Crystal  Functional  Remark  Result
monolayer GeS on ZrN(100)  r2SCAN+rVV10  the sheet didn't stay whole  work of separation without relaxation 1.257 J/m²; equilibrium interlayer distance deq 2.812 Å; work function Φ of the contact 2.233 eV; change in vacuum level upon adsorption of the 2D material 1.409 eV
Sb(01-12)/ML MoSi2N4 junction  r2SCAN+rVV10  -  work of separation without relaxation 0.311 J/m²; equilibrium interlayer distance deq 3.54 Å; work function Φ of the contact 4.24 eV; change in vacuum level upon adsorption of the 2D material -0.274 eV
monolayer ZrS3 on TiN(100)  r2SCAN+rVV10  the sheet didn't stay whole  work of separation without relaxation 2.598 J/m²; equilibrium interlayer distance deq 2.587 Å; work function Φ of the contact 2.832 eV; change in vacuum level upon adsorption of the 2D material 2.341 eV
PtTe/ML WSSe (S side down) junction  r2SCAN+rVV10  -  work of separation without relaxation 0.328 J/m²; equilibrium interlayer distance deq 3.40 Å; work function Φ of the contact 4.77 eV; change in vacuum level upon adsorption of the 2D material -0.621 eV
Ni(110)/ML TiS3 junction  r2SCAN+rVV10  the sheet didn't stay whole  work of separation without relaxation 2.796 J/m²; equilibrium interlayer distance deq 1.776 Å; work function Φ of the contact 4.326 eV; change in vacuum level upon adsorption of the 2D material 0.707 eV
Co(0001)/ML GaTe junction  r2SCAN+rVV10  -  work of separation without relaxation 1.02 J/m²; equilibrium interlayer distance deq 2.46 Å; work function Φ of the contact 5.07 eV; change in vacuum level upon adsorption of the 2D material -0.973 eV
Ru(11-20)/ML MoSSe (Se side down) junction  r2SCAN+rVV10  -  work of separation without relaxation 1.701 J/m²; equilibrium interlayer distance deq 2.166 Å; work function Φ of the contact 4.442 eV; change in vacuum level upon adsorption of the 2D material 0.881 eV
RhTe2/ML PdSe2 junction  r2SCAN+rVV10  -  work of separation without relaxation 0.330 J/m²; equilibrium interlayer distance deq 3.087 Å; work function Φ of the contact 5.184 eV
Bi(01-12)/ML ZrSe2 junction  r2SCAN+rVV10  -  work of separation without relaxation 0.387 J/m²; work function Φ of the contact 4.216 eV
monolayer GaSe on Sc(0001)  r2SCAN+rVV10  the sheet didn't stay whole  work of separation without relaxation 4.68 J/m²; equilibrium interlayer distance deq 1.98 Å; work function Φ of the contact 3.69 eV; change in vacuum level upon adsorption of the 2D material 1.18 eV
Ir(100)/ML antimonene junction  r2SCAN+rVV10  the sheet didn't stay whole  work of separation without relaxation 2.28 J/m²; equilibrium interlayer distance deq 2.32 Å; work function Φ of the contact 5.75 eV; change in vacuum level upon adsorption of the 2D material -1.19 eV
Bi(0001)/ML GaS junction  r2SCAN+rVV10  -  work of separation without relaxation 0.218 J/m²; equilibrium interlayer distance deq 3.458 Å; work function Φ of the contact 4.027 eV; change in vacuum level upon adsorption of the 2D material -0.061 eV
monolayer WSi2N4 on V(110)  r2SCAN+rVV10  -  work of separation without relaxation 1.084 J/m²; equilibrium interlayer distance deq 2.278 Å; work function Φ of the contact 5.111 eV; change in vacuum level upon adsorption of the 2D material -1.784 eV
Pd(111)/ML MoSSe (S side down) junction  r2SCAN+rVV10  -  work of separation without relaxation 1.42 J/m²; equilibrium interlayer distance deq 2.23 Å; work function Φ of the contact 5.28 eV; change in vacuum level upon adsorption of the 2D material -0.856 eV
monolayer WSSe (Se side down) on VS2  r2SCAN+rVV10  -  work of separation without relaxation 0.350 J/m²; equilibrium interlayer distance deq 3.26 Å; work function Φ of the contact 5.69 eV; change in vacuum level upon adsorption of the 2D material 0.222 eV
TiN(100)/ML GaTe junction  r2SCAN+rVV10  -  work of separation without relaxation 0.517 J/m²; equilibrium interlayer distance deq 3.234 Å; work function Φ of the contact 2.814 eV; change in vacuum level upon adsorption of the 2D material 0.961 eV
Al(100)/ML WSSe (S side down) junction  r2SCAN+rVV10  -  work of separation without relaxation 0.389 J/m²; equilibrium interlayer distance deq 3.131 Å; work function Φ of the contact 4.404 eV; change in vacuum level upon adsorption of the 2D material -0.552 eV
monolayer GaS on PtTe  r2SCAN+rVV10  -  work of separation without relaxation 0.259 J/m²; equilibrium interlayer distance deq 3.51 Å; work function Φ of the contact 4.78 eV; change in vacuum level upon adsorption of the 2D material -0.0720 eV
monolayer HfS2 on PtTe  r2SCAN+rVV10  -  work of separation without relaxation 0.283 J/m²; equilibrium interlayer distance deq 3.39 Å; work function Φ of the contact 4.79 eV; change in vacuum level upon adsorption of the 2D material 0.370 eV
WSi2(110)/ML PtS2 junction  r2SCAN+rVV10  the sheet didn't stay whole  work of separation without relaxation 1.999 J/m²; equilibrium interlayer distance deq 2.329 Å; work function Φ of the contact 4.316 eV; change in vacuum level upon adsorption of the 2D material 1.255 eV
monolayer GeSe on VSe2  r2SCAN+rVV10  -  work of separation without relaxation 0.374 J/m²; equilibrium interlayer distance deq 3.21 Å; work function Φ of the contact 5.24 eV; change in vacuum level upon adsorption of the 2D material -0.242 eV
Ag(110)/ML WSSe (Se side down) junction  r2SCAN+rVV10  -  work of separation without relaxation 0.668 J/m²; equilibrium interlayer distance deq 2.66 Å; work function Φ of the contact 4.16 eV; change in vacuum level upon adsorption of the 2D material 0.470 eV
NbC(100)/ML WSe2 junction  r2SCAN+rVV10  -  work of separation without relaxation 0.536 J/m²; equilibrium interlayer distance deq 3.178 Å; work function Φ of the contact 3.715 eV; change in vacuum level upon adsorption of the 2D material 0.143 eV
VN(100)/ML h-BN junction  r2SCAN+rVV10  -  work of separation without relaxation 0.400 J/m²; equilibrium interlayer distance deq 3.294 Å; work function Φ of the contact 3.798 eV; change in vacuum level upon adsorption of the 2D material -0.329 eV